| crystal | space group | method | result |
|---|---|---|---|
| rhombohedral Y3ScIr8 | R3m, rhombohedral | DFT-r2SCAN | states at the Fermi level per eV per atom of its element (Y 4d) 0.41; states at the Fermi level per eV per atom of its element (Sc 3d) 0.49; states at the Fermi level per eV per atom of its element (Ir 5d) 0.52 |
| cubic SrPt3O4 | Pm-3n, cubic | DFT-r2SCAN | states at the Fermi level per eV per atom of its element (Sr 4d) 0.008; states at the Fermi level per eV per atom of its element (Pt 5d) 0.28; states at the Fermi level per eV per atom of its element (O 2p) 0.035 |
| orthorhombic MnInZrS3 | Cmcm, orthorhombic | DFT-r2SCAN | states at the Fermi level per eV per atom of its element (Mn 3d) 0.36; states at the Fermi level per eV per atom of its element (In 5s) 0.023; states at the Fermi level per eV per atom of its element (In 5p) 0.13; states at the Fermi level per eV per atom of its element (Zr 4d) 0.82; states at the Fermi level per eV per atom of its element (S 3p) 0.056 |
| tetragonal SrScPt2Al | I-4m2, tetragonal | DFT-r2SCAN | states at the Fermi level per eV per atom of its element (Sr 4d) 0.49; states at the Fermi level per eV per atom of its element (Sc 3d) 0.66; states at the Fermi level per eV per atom of its element (Pt 5d) 0.19; states at the Fermi level per eV per atom of its element (Al 3p) 0.70 |
| hexagonal CaZn2Ga3 | P6/mmm, hexagonal | DFT-r2SCAN | states at the Fermi level per eV per atom of its element (Ca 3d) 0.31; states at the Fermi level per eV per atom of its element (Zn 3d) 0.013; states at the Fermi level per eV per atom of its element (Ga 4s) 0.11; states at the Fermi level per eV per atom of its element (Ga 4p) 0.30 |
| rhombohedral Sr6CaH12 | R-3, rhombohedral | DFT-r2SCAN | states at the Fermi level per eV per atom of its element (Sr 4d) 0.50; states at the Fermi level per eV per atom of its element (Ca 3d) 0.48; states at the Fermi level per eV per atom of its element (H 1s) 0.014 |
| Y4AuGa3 | Pmm2 | DFT-r2SCAN | states at the Fermi level per eV per atom of its element (Y 4d) 0.75; states at the Fermi level per eV per atom of its element (Au 5d) 0.067; states at the Fermi level per eV per atom of its element (Ga 4s) 0.014; states at the Fermi level per eV per atom of its element (Ga 4p) 0.35 |
| kingstonite (Rh3S4) | C2/m | DFT-r2SCAN | states at the Fermi level per eV per atom of its element (Rh 4d) 0.23; states at the Fermi level per eV per atom of its element (S 3p) 0.16 |